Simulation summary

Bi2ZrSnS6 [Cm] by r2SCAN+rVV10 => atomic volume 25.9 Å3/atom
CaScAlSiO6 [C2] by r2SCAN => maximum phonon wavenumber 1048 cm-1, highest LO phonon frequency at Γ 1048 cm-1, centroid of the phonon DOS 449 cm-1, Debye characteristic temperature from the first moment of the phonon spectrum 861 K, width of the widest forbidden frequency range between phonon bands 89 cm-1, energy of zero-point lattice vibrations 83.5 meV atom⁻¹
ruarsite (RuAsS), mobile electrons by r2SCAN + spin-orbit coupling (remark: The undoped crystal's own electrons and holes change the coefficient by 10 μV/K or more up to 10¹⁹ per cm³ at 900 K, and the second set's often at heavier doping and lower temperature too. Those values hang on the gap, and on giving electrons and holes the same relaxation time. r2SCAN usually makes a gap too narrow. HSE06 gives these bands a gap of 1.51 eV) => Seebeck coefficient at 600 K and a carrier concentration of 1e+18 cm⁻³ -693 μV/K, Seebeck coefficient at 600 K and a carrier concentration of 1e+19 cm⁻³ -496 μV/K, Seebeck coefficient at 600 K and a carrier concentration of 1e+20 cm⁻³ -304 μV/K, Seebeck coefficient at 600 K and a carrier concentration of 1e+21 cm⁻³ -152 μV/K
CaLaMgNbO6 [Cm] by r2SCAN => max. e31,f (clamped film) 1.63 C/m²